Simulation summary

Q: What does r2SCAN give for Li2CeFeH8 (P2/m)?
A: The energy above hull is 56 meV/atom, the cohesive energy is 2.89 eV/atom, the states at Fermi level is 0.16 per eV per atom, the unenhanced Sommerfeld coefficient is 4.6 mJ/(mol K²) and the density is 3.49 g/cm³.

Task: estimate the r2SCAN result for Sr2CaZn (Imm2).
Answer: energy above hull 74 meV/atom, cohesive energy 1.84 eV/atom, states at Fermi level 0.90 per eV per atom, unenhanced Sommerfeld coefficient 8.48 mJ/(mol K²) and density 2.97 g/cm³